Task: estimate the r2SCAN meta-GGA result for WPt12Al3 (P4/mmm).
Answer: nearest neighbours (Pt–Al) 2.66 Å, nearest neighbours (Pt–Pt) 2.75 Å and nearest neighbours (W–Pt) 2.75 Å

Task: estimate the r2SCAN with HSE06 band edges result for β-Ga$_{2}$O$_{3}$(100) contacted by V$_{2}$AlC (remark: this method failed its lab check).
Answer: electron barrier 0.04 eV and hole barrier 4.14 eV